Ga<sub>2</sub>MgSe<sub>2</sub>S<sub>2</sub> [#166], free carriers (electrons) by r2SCAN+SOC → thermoelectric power (TEP) at 600 K with doping of 1e+18 per cubic centimetre -374 μV K⁻¹, thermoelectric power (TEP) at 600 K with doping of 1e+19 per cubic centimetre -189 μV K⁻¹, thermoelectric power (TEP) at 600 K with doping of 1e+20 per cubic centimetre -88 μV K⁻¹